Simulation summary

Crystal; Space group; Functional; Result
YbTe3O8; P-1; r2SCAN; "n(Yb 5d) per atom summed over filled states 0.9; occupied Yb 5d band center relative to the Fermi level -5.55 eV; n(Yb 4f) per atom summed over filled states 13.4; occupied Yb 4f band center relative to the Fermi level -1.21 eV; n(Te 5s) per atom summed over filled states 1.3; occupied Te 5s band center relative to the Fermi level -10.84 eV"
NaTl3Pa2S6; C2/m, no. 12; r²SCAN+rVV10; "n(Tl 6s) per atom summed over filled states 1.9; occupied Tl 6s band center relative to the Fermi level -5.71 eV; n(Tl 6p) per atom summed over filled states 0.9; n(Pa 6d) per atom summed over filled states 2.6; n(Pa 5f) per atom summed over filled states 1.7; occupied Pa 5f band center relative to the Fermi level -1.82 eV"
Y2Pt6ZnB; R-3m, no. 166; r2SCAN; "n(Y 4d) per atom summed over filled states 1.9; occupied Y 4d band center relative to the Fermi level -3.06 eV; n(Pt 5d) per atom summed over filled states 9.0; occupied Pt 5d band center relative to the Fermi level -3.39 eV; n(Zn 3d) per atom summed over filled states 9.9; occupied Zn 3d band center relative to the Fermi level -7.35 eV"
LaSc4Zn5; P4/mmm, no. 123; r2SCAN; "n(Zn 3d) per atom summed over filled states 9.9; occupied Zn 3d band center relative to the Fermi level -7.23 eV"
C12H11ClN4O; P-1; r²SCAN+rVV10; "n(N 2p) per atom summed over filled states 3.6; occupied N 2p band centre relative to the VBM -4.51 eV; n(Cl 3p) per atom summed over filled states 5.0; occupied Cl 3p band centre relative to the VBM -3.39 eV"
YCo2CP; Cmcm, no. 63; r2SCAN; "n(Y 4d) per atom summed over filled states 2.2; n(Co 3d) per atom summed over filled states 7.8; occupied Co 3d band center relative to the Fermi level -2.68 eV; n(C 2p) per atom summed over filled states 3.2; occupied C 2p band center relative to the Fermi level -4.37 eV; n(P 3p) per atom summed over filled states 3.7"
Ba2Pt5Si4; C2/m, no. 12; r2SCAN; "n(Ba 5p) per atom summed over filled states 6.0; occupied Ba 5p band center relative to the Fermi level -13.73 eV; n(Pt 5d) per atom summed over filled states 9.1; occupied Pt 5d band center relative to the Fermi level -3.70 eV; n(Si 3p) per atom summed over filled states 3.0; occupied Si 3p band center relative to the Fermi level -3.99 eV"
Eu3Ir2H12; P-3m1, no. 164; r2SCAN; "n(H 1s) per atom summed over filled states 1.1; occupied H 1s band centre relative to the VBM -5.68 eV"
zinc tellurite; Pbca, no. 61; r2SCAN; "n(Zn 3d) per atom summed over filled states 9.9; occupied Zn 3d band centre relative to the VBM -4.25 eV; n(Te 5s) per atom summed over filled states 1.3; occupied Te 5s band centre relative to the VBM -7.88 eV; n(Te 5p) per atom summed over filled states 1.9; occupied Te 5p band centre relative to the VBM -4.00 eV"
SrCaPtGa; Amm2, no. 38; r2SCAN; "n(Pt 5d) per atom summed over filled states 9.3; occupied Pt 5d band center relative to the Fermi level -3.21 eV; n(Ga 4s) per atom summed over filled states 1.6; occupied Ga 4s band center relative to the Fermi level -6.29 eV; n(Ga 4p) per atom summed over filled states 2.9; occupied Ga 4p band center relative to the Fermi level -2.12 eV"
CaMgNi2In4; Amm2, no. 38; r2SCAN; "n(Ni 3d) per atom summed over filled states 9.0; occupied Ni 3d band center relative to the Fermi level -1.57 eV; n(In 5s) per atom summed over filled states 1.2; occupied In 5s band center relative to the Fermi level -5.79 eV; n(In 5p) per atom summed over filled states 2.5; occupied In 5p band center relative to the Fermi level -2.98 eV"
EuGa2O(BO3)2; C2, no. 5; r2SCAN; "n(Eu 5d) per atom summed over filled states 0.7; occupied Eu 5d band center relative to the Fermi level -7.27 eV; n(Eu 4f) per atom summed over filled states 7.0; n(Ga 4s) per atom summed over filled states 0.5; occupied Ga 4s band center relative to the Fermi level -10.72 eV"